According to HSE06 with spin–orbit coupling, In0.125Al0.25Ga0.625N/In0.125Al0.375Ga0.5N on GaN(10−10) has a calculated Eg(In0.125Al0.25Ga0.625N) of 3.226 eV and a calculated Eg(In0.125Al0.375Ga0.5N) of 3.269 eV.